DFT results

DFT (r2SCAN) predicts that the 197Au Mössbauer parameters of Sc2PtAu [Fm-3m] has a quadrupole splitting (Au) of 0.00 mm/s.